Simulation summary

Tl3FeCl5 [I422] | r2SCAN+U+rVV10 | Neel temperature: 3.4 K | mean field temperature: 4.6 K | Curie Weiss temperature: -3.6 K | magnon bandwidth: 0.61 meV | fastest magnon speed: 0.32 km/s
Fe3 O12 Re1 Sr4 [Im-3m] | r2SCAN | Neel temperature: 396 K | mean field temperature: 676 K | Curie Weiss temperature: -787 K | magnon bandwidth: 81 meV | fastest magnon speed: 25 km/s